DFT results

[r²SCAN] Ti4P3S (space group P63/mmc): mass density = 4.24 g/cc, energy relative to competing phases = 41 meV atom⁻¹, atomisation energy per atom = 5.34 eV/atom, density of states at the Fermi level = 0.55 per eV per atom
[r²SCAN] Ga7Au4Y3 (space group Immm): mass density = 9.67 g/cc, energy relative to competing phases = 19 meV atom⁻¹, atomisation energy per atom = 3.93 eV/atom, density of states at the Fermi level = 0.31 per eV per atom
[PBEsol] In5PdY3 (space group P-62m): mass density = 7.508 g/cc, mean NN distance = 2.893 Å, lattice parameter a = 7.384 Å, c-axis length = 4.436 Å, mean distance between the palladium site and the 9 closest atoms = 2.886 Å
[r²SCAN+rVV10] GaKTe2 (space group Fdd2): mass density = 4.26 g/cc, atomisation energy per atom = 3.03 eV/atom
[r²SCAN] a-Zr-Ca-Ti-P (28 at.% Ca, 16 at.% Ti and 5 at.% P, balance Zr) (remark: a learned potential made the glass; the alloy has partly unmixed): ρ = 4.20 g/cc
[r²SCAN+rVV10] non-crystalline titanium silicon niobium oxide (Ti0.37Si0.33Nb0.3O2.15) (remark: a learned potential made the glass): ρ = 3.46 g/cc
[r²SCAN+rVV10] VBSeS3 (space group P-1): mass density = 3.56 g/cc, energy relative to competing phases = 20 meV atom⁻¹, atomisation energy per atom = 4.56 eV/atom, density of states at the Fermi level = 0.27 per eV per atom
[r²SCAN+U] Mn3SiO8 (space group Pmc21): mass density = 4.63 g/cc, energy relative to competing phases = 62 meV atom⁻¹
[r²SCAN+rVV10] non-crystalline Te-Ge (41 at.% Ge, balance Te) (remark: a learned potential made the glass): ρ = 5.52 g/cc
[r²SCAN] Cu2KCl4F (space group P-1): mass density = 2.98 g/cc, energy relative to competing phases = 17 meV atom⁻¹, atomisation energy per atom = 3.17 eV/atom
[r²SCAN+U] Zr4AmCe3O14 (space group R-3m): mass density = 6.73 g/cc
[r²SCAN] RuTa3 (space group Pm-3n): mass density = 15.80 g/cc, energy relative to competing phases = 15 meV atom⁻¹, atomisation energy per atom = 7.84 eV/atom, density of states at the Fermi level = 0.64 per eV per atom
[r²SCAN] La2Pd4InSn3 (space group P-4m2): mass density = 8.58 g/cc
[r²SCAN] TeSeO4 (space group Ima2): mass density = 4.76 g/cc, energy relative to competing phases = -11 meV atom⁻¹, atomisation energy per atom = 3.59 eV/atom [experimental value: TeSeO4 (Cc): density 4.927 g/cm³ (X-ray diffraction)]
[r²SCAN] NiLa2Ba2As4 (space group P21/c): mass density = 5.71 g/cc, energy relative to competing phases = 69 meV atom⁻¹, atomisation energy per atom = 4.46 eV/atom, density of states at the Fermi level = 0.20 per eV per atom
[r²SCAN] CoMnTi6 (space group Pmmm): mass density = 5.537 g/cc, mean NN distance = 2.630 Å
[r²SCAN] Sc2YAl2N5 (space group R3m): mass density = 4.671 g/cc, mean NN distance = 2.186 Å, lattice parameter a = 3.124 Å, c-axis length = 38.22 Å, mean distance between the yttrium site and the 6 closest atoms = 2.336 Å
[revTPSS] Hf3Si2 (space group P4/mbm): mass density = 11.16 g/cc, density of states at the Fermi level = 0.69 per eV per atom [experimental value: density 10.92 g/cm³ (U3Si2 type)]
[r²SCAN] Bi2ZnNb6 (space group P-62m): mass density = 9.816 g/cc, mean NN distance = 2.687 Å, lattice parameter a = 7.582 Å, c-axis length = 3.537 Å, first-shell ⟨d⟩ at the Nb site = 3.043 Å
[r²SCAN] Nb2NdRbO6 (space group P-1), non-spin-polarized: mass density = 5.07 g/cc, density of states at the Fermi level = 0.144 per eV per atom
[r²SCAN+rVV10] CdMgNd2Fr2Po6 (space group P3m1): mass density = 6.99 g/cc, energy relative to competing phases = 65 meV atom⁻¹
[r²SCAN+rVV10] non-crystalline silicon lithium oxide (Si0.9Li0.1O1.85) (remark: a learned potential made the glass): ρ = 2.28 g/cc
[optB86b-vdW] CuNdCsTe3 (space group R3m): mass density = 5.72 g/cc, energy relative to competing phases = 132 meV atom⁻¹, density of states at the Fermi level = 0.56 per eV per atom
[r²SCAN+rVV10] non-crystalline Te-Se-Ge (29 at.% Se and 5 at.% Ge, balance Te): ρ = 5.296 g/cc, E = 17.843 GPa, mean coordination = 2.267, average bond distance = 2.674 Å, formation energy relative to the pure elements = 0.071 eV/atom
[r²SCAN] La4ZrN4 (space group R-3m): mass density = 6.82 g/cc, energy relative to competing phases = 59 meV atom⁻¹, atomisation energy per atom = 5.92 eV/atom
[r²SCAN] MoBC (space group Cmcm): mass density = 7.39 g/cc, atomisation energy per atom = 6.23 eV/atom, density of states at the Fermi level = 0.466 per eV per atom
[r²SCAN] Ga3Sc4N7 (space group Immm): mass density = 5.465 g/cc, mean NN distance = 2.149 Å, lattice parameter a = 3.098 Å, cell parameter along the b axis = 4.464 Å, c-axis length = 21.40 Å, mean distance between the gallium site and the 6 closest atoms = 2.167 Å
[r²SCAN] GaFeMg (space group Cmcm): mass density = 5.40 g/cc, energy relative to competing phases = 7 meV atom⁻¹, atomisation energy per atom = 3.21 eV/atom, density of states at the Fermi level = 0.40 per eV per atom
[HSE06] GaLuO3 (space group Pm-3m): mass density = 9.011 g/cc, mean NN distance = 2.046 Å, lattice parameter a = 3.778 Å, mean distance between the lutetium site and the 12 closest atoms = 2.672 Å [experimental value: GaLuO3 (phase not stated): density 8.8 g/cm³]
[r²SCAN] ZrScN2 (space group P4/mmm): mass density = 5.83 g/cc, energy relative to competing phases = -7 meV atom⁻¹, atomisation energy per atom = 6.93 eV/atom, density of states at the Fermi level = 0.21 per eV per atom
[r²SCAN] RhRu6Ta5 (space group Immm): mass density = 14.47 g/cc, energy relative to competing phases = 31 meV atom⁻¹, atomisation energy per atom = 7.33 eV/atom, density of states at the Fermi level = 0.51 per eV per atom
[PBEsol] Al3CuIrW (space group P2/m): mass density = 8.478 g/cc, mean NN distance = 2.607 Å, lattice parameter a = 5.229 Å, cell parameter along the b axis = 4.290 Å, c-axis length = 5.231 Å, β angle of the conventional unit cell = 119.7 °